Simulation summary

[DFT-r2SCAN] Ag3Sn2Ge3P6 [I-43m]: elastic constant (C11) = 102 GPa, elastic constant (C12) = 54.2 GPa, elastic constant (C44) = 49.1 GPa
[DFT-r2SCAN] SrAg4As2 [P4_2/mnm]: elastic constant (C11) = 111 GPa, elastic constant (C12) = 54.7 GPa, elastic constant (C13) = 54.6 GPa, elastic constant (C33) = 119 GPa, elastic constant (C44) = 31.9 GPa, elastic constant (C66) = 28.3 GPa
[DFT-r2SCAN] Ca2LaNi2 [C2/c]: elastic constant (C11) = 40.8 GPa, elastic constant (C12) = 33.9 GPa, elastic constant (C13) = 10.2 GPa, elastic constant (C22) = 59.7 GPa, elastic constant (C23) = 32.5 GPa, elastic constant (C33) = 78.8 GPa
[DFT-r2SCAN] LaCdB5O10 [P2_1/c]: elastic constant (C44) = 84.2 GPa, elastic constant (C55) = 71.4 GPa, elastic constant (C66) = 77.9 GPa, elastic constant (C15) = 39.3 GPa, elastic constant (C25) = 6.3 GPa, elastic constant (C35) = 5.5 GPa
[DFT-r2SCAN] ZrTi2Ni4As4 [Pm]: elastic constant (C46) = 2.5 GPa
[r2SCAN+rVV10] InTeF [P21/m]: elastic constant (C11) = 60.9 GPa, elastic constant (C12) = 29.8 GPa, elastic constant (C13) = 10.8 GPa, elastic constant (C22) = 77.7 GPa, elastic constant (C23) = 8.0 GPa, elastic constant (C33) = 26.2 GPa
[DFT-r2SCAN] Ca3Pd4Si2 [C2/m]: elastic constant (C46) = 13.5 GPa
[r2SCAN+rVV10] NbP2Se6 [P1]: elastic constant (C45) = -0.2 GPa, elastic constant (C46) = -3.1 GPa, elastic constant (C56) = -0.2 GPa
[DFT-r2SCAN] Ba3Ga4Al4 [Immm]: elastic constant (C44) = 39.8 GPa, elastic constant (C55) = 41.6 GPa, elastic constant (C66) = 33.0 GPa
[DFT-r2SCAN] Rb2Ca2Si3O9 [Pc]: elastic constant (C11) = 123 GPa, elastic constant (C12) = 44.1 GPa, elastic constant (C13) = 37.6 GPa, elastic constant (C22) = 92.8 GPa, elastic constant (C23) = 50.1 GPa, elastic constant (C33) = 106 GPa
[DFT-r2SCAN] RbBe2F5 [C2]: elastic constant (C46) = -5.3 GPa
[DFT-r2SCAN] DyPdIn [P-62m]: elastic constant (C11) = 136 GPa, elastic constant (C12) = 83.0 GPa, elastic constant (C13) = 83.0 GPa, elastic constant (C33) = 110 GPa, elastic constant (C44) = 45.2 GPa
[DFT-r2SCAN] ordered ZrGe0.75Si0.25 [Pm]: elastic constant (C11) = 278 GPa, elastic constant (C12) = 74.8 GPa, elastic constant (C13) = 73.5 GPa, elastic constant (C22) = 220 GPa, elastic constant (C23) = 107 GPa, elastic constant (C33) = 220 GPa
[DFT-r2SCAN] SrGeO3 [P-1]: elastic constant (C11) = 135 GPa, elastic constant (C12) = 39.8 GPa, elastic constant (C13) = 51.9 GPa, elastic constant (C22) = 138 GPa, elastic constant (C23) = 49.9 GPa, elastic constant (C33) = 101 GPa
[r2SCAN+U] AgMn7O12 [Im-3]: elastic constant (C11) = 295 GPa, elastic constant (C12) = 158 GPa, elastic constant (C44) = 80.4 GPa
[DFT-r2SCAN] Sc4Ga6Al7 [Im-3m]: elastic constant (C11) = 122 GPa, elastic constant (C12) = 70.2 GPa, elastic constant (C44) = 38.9 GPa
[DFT-r2SCAN] Nb4FeNi [P4/mcc]: elastic constant (C11) = 283 GPa, elastic constant (C12) = 146 GPa, elastic constant (C13) = 133 GPa, elastic constant (C33) = 313 GPa, elastic constant (C44) = 56.4 GPa, elastic constant (C66) = 41.5 GPa
[DFT-r2SCAN] Aurivillius-phase SrBi2Ta2O9 [Cmc2_1]: elastic constant (C44) = 86.8 GPa, elastic constant (C55) = 61.5 GPa, elastic constant (C66) = 63.2 GPa
[DFT-r2SCAN] SrMoO3(SeO3) [P-1]: elastic constant (C44) = 30.2 GPa, elastic constant (C55) = 21.6 GPa, elastic constant (C66) = 31.1 GPa, elastic constant (C14) = 0.2 GPa, elastic constant (C15) = 2.0 GPa, elastic constant (C16) = -5.5 GPa
[DFT-r2SCAN] K2Be2Si3O9 [P2_1/c]: elastic constant (C11) = 133 GPa, elastic constant (C12) = 46.9 GPa, elastic constant (C13) = 57.6 GPa, elastic constant (C22) = 150 GPa, elastic constant (C23) = 37.5 GPa, elastic constant (C33) = 151 GPa
[DFT-r2SCAN] Sr3Pd4Si2 [C2/m]: elastic constant (C44) = 29.3 GPa, elastic constant (C55) = 17.7 GPa, elastic constant (C66) = 20.0 GPa, elastic constant (C15) = -7.7 GPa, elastic constant (C25) = 6.2 GPa, elastic constant (C35) = 4.5 GPa
[DFT-r2SCAN] RbCrO3Cl [P2_1/c]: elastic constant (C46) = 1.0 GPa
[DFT-r2SCAN] Sc2CuSe [Cmcm]: elastic constant (C11) = 140 GPa, elastic constant (C12) = 40.8 GPa, elastic constant (C13) = 87.8 GPa, elastic constant (C22) = 161 GPa, elastic constant (C23) = 57.5 GPa, elastic constant (C33) = 134 GPa
[DFT-r2SCAN] CsSb(SO4)2 [P2_12_12_1]: elastic constant (C11) = 67.2 GPa, elastic constant (C12) = 21.1 GPa, elastic constant (C13) = 15.7 GPa, elastic constant (C22) = 32.5 GPa, elastic constant (C23) = 13.5 GPa, elastic constant (C33) = 23.0 GPa